DFT results

PdHf₄N₂ in Cmcm by r2SCAN meta-GGA -> N-site Vzz 0.34 ×10²¹ V/m², η of the EFG at N 0.85, absolute value of eQV_zz/h at the nitrogen nucleus 0.170 MHz, frequency of the uppermost N NQR line 0.163 MHz